r²SCAN gives BaAu$_{10}$Sn [Pmmm, no. 47] an energy above hull of 58 meV/atom, a cohesive energy of 3.50 eV/atom, a states at Fermi level of 0.35 per eV per atom, an unenhanced Sommerfeld coefficient of 10.1 mJ/(mol K²), a density of 14.37 g/cm³ and a formation energy with spin-orbit coupling of -0.209 eV/atom.